Computed values

Compound  Space group  Theory  Result
PtCs2Cl2F4  I4/mmm  r2SCAN+rVV10  volume of the unit cell (Z = 2) 390.6 Å³
CuSe  Fm-3m  PBEsol  unit cell volume (8 atoms) 128.9 Å³
C24H38Si2  P-1  r2SCAN+rVV10  unit-cell volume 532.5 Å³; number of formula units Z 1; volume per atom 8.320 Å³
NiO  Fm-3m  rigid-ion Morse (force field)  unit cell volume (8 atoms) 73.54 Å³
CaAl2Se4  I-4  PBEsol  volume of the unit cell 353.6 Å³; number of atoms in the cell 14; volume per atom 25.25 Å³
AlBP2  Pmn21  LAK  cell volume (Z = 2) 127.8 Å³
SnGe3S6Se2  R-3m  PET-OMAD-S (machine-learned potential)  cell volume V (hexagonal axes) 738.9 Å³; number of formula units Z 3; volume per atom 20.53 Å³
TaI3Br  Pm  r2SCAN+rVV10  unit cell volume 349.2 Å³; number of atoms in the cell 10
SnCoNi2  F-43m  r2SCAN  unit-cell volume 207.2 Å³; number of atoms in the cell 16
ZnAuMg  Pm  r2SCAN  unit cell volume (Z = 2) 99.21 Å³
RhRu3Y4  Pmmm  r2SCAN  volume of the unit cell 156.8 Å³; number of atoms in the cell 8
Ni2Pt4RuMnFe4  P4mm  PBEsol  conventional cell volume 154.5 Å³; number of formula units Z 1
rock-salt TiN  Fm-3m  LDA  unit cell volume 72.59 Å³; number of formula units Z 4; volume per atom 9.074 Å³
Al3PdTi2  P63/mmc  r2SCAN  unit cell volume 188.9 Å³; number of atoms in the cell 12; volume per atom 15.74 Å³
NiRuLaP2  I-4m2  PBEsol  conventional cell volume (Z = 2) 164.9 Å³; volume per atom 16.49 Å³
Al7Ag5Ca  Imm2  r2SCAN  cell volume (Z = 2) 460.2 Å³; volume per atom 17.70 Å³